DFT results

Q: What does DFT-HSE06 give for indium incorporated on the cadmium sublattice (In_{Cd}) in ordered CdTe₀.₂₅Se₀.₇₅ (Pmm2, #25) (site 1a: 0 0 0)?
A: The transition level above valence band (+1/0) is 1.27 eV and the transition level below conduction band (+1/0) is 0.01 eV.

Q: What does r²SCAN+rVV10 give for ordered Ba₀.₇₅Sr₀.₂₅Po (Cmmm, #65)?
A: The nearest neighbours (Sr–Po) is 3.48 Å and the nearest neighbours (Ba–Po) is 3.53 Å.

Q: What does DFT-HSE06 give for Ba₂CdTe₂F₂ (P4̄m2, #115)?
A: The calculated least direct gap is 2.61 eV, the calculated band gap with spin-orbit coupling is 2.34 eV and the calculated least direct gap with spin-orbit coupling is 2.34 eV.

Q: What does DFT-HSE06 give for oxygen incorporated on the nitrogen sublattice (O_{N}) (site 2 of 3) in Nb₂Mo₂CN₃ (P2/m, #10) (site fraction 1/12)?
A: The density of states within about 0.4 eV of the Fermi level is 0.222 states/eV per atom.

Task: estimate the DFT-r2SCAN result for Mn₅CoNi (R3m, #160).
Answer: volume 10.4 Å³/atom

Q: What does r²SCAN+SOC give for orthorhombic CoSe2 (Pnnm)?
A: The spin magnetisation is 0.22 T.

Q: What does DFT-r2SCAN give for Ni₁₅Cu₄Ge (P4/mmm, #123)?
A: The states at the Fermi level per eV per atom of its element (Ni 3d) is 0.79, the states at the Fermi level per eV per atom of its element (Cu 3d) is 0.23, the states at the Fermi level per eV per atom of its element (Ge 4s) is 0.10 and the states at the Fermi level per eV per atom of its element (Ge 4p) is 0.20.

Q: What does r²SCAN with HSE06 band edges give for an oxygen monovacancy (V_{O}) in double perovskite Ba₂MgMoO₆ (remark: further charges may be stable)?
A: The emission width at 300 K (hole capture at charge +1) is 0.64 eV.

Task: estimate the HSE06+D3(BJ) result for NbPt₃S₈ (P3̄m1, #164) (+3.6% biaxial strain in (0001), no Poisson relaxation).
Answer: calculated band gap 0.00 eV

Task: estimate the DFT-r2SCAN result for MnNiSeS (Pmm2, #25) (superlattice with 1/1 periodicity).
Answer: density of states within about 0.4 eV of the Fermi level 0.605 states/eV per atom

Task: estimate the r²SCAN with HSE06 band edges result for Sm-site Mg in O5S2Sm2Ti2 (I4/mmm) (remark: further charges may be stable; 4f levels left out).
Answer: transition level below conduction band (0/-1) 1.69 eV

Q: What does DFT-r2SCAN give for Zr5Mo (C2/m)?
A: The formation energy is 0.03 eV/atom.

Task: estimate the DFT-r2SCAN result for Sc₂In₂S (R3̄m, #166) (-1.5% axial strain along [112̄0] at fixed cross-section).
Answer: lowest optical phonon at the zone centre (negative if imaginary) 51.22 cm⁻¹

Task: estimate the r²SCAN+SOC result for free carriers (electrons) in K₂NaBP₂ (C2/m, #12).
Answer: Seebeck coefficient at 600 K (doping 1e+18 per cm³) -696 μV/K, Seebeck coefficient at 600 K (doping 1e+19 per cm³) -498 μV/K, Seebeck coefficient at 600 K (doping 1e+20 per cm³) -302 μV/K and Seebeck coefficient at 600 K (doping 1e+21 per cm³) -120 μV/K

Task: estimate the r²SCAN+rVV10 result for Tl₃Mg₂UTe₆ (C2/m, #12).
Answer: nearest neighbours (Mg–Te) 2.99 Å, nearest neighbours (U–Te) 3.00 Å and nearest neighbours (Tl–Te) 3.39 Å

Task: estimate the DFT-r2SCAN result for ScZrPt2 (Cmcm).
Answer: states at the Fermi level per eV per atom of its element (Sc 3d) 0.49, states at the Fermi level per eV per atom of its element (Zr 4d) 0.73 and states at the Fermi level per eV per atom of its element (Pt 5d) 0.17